First-principles data

1. α-ZnP₂O₆: Slack's formula on r2SCAN's elastic constants Slack-model lattice thermal conductivity κL at 300 K 4.3 W m-1 K-1
2. Tl₆ZnCs₆Ge₆ (space group R-3, rhombohedral): Slack's formula on r2SCAN's elastic constants Slack-model lattice thermal conductivity κL at 300 K 0.1 W m-1 K-1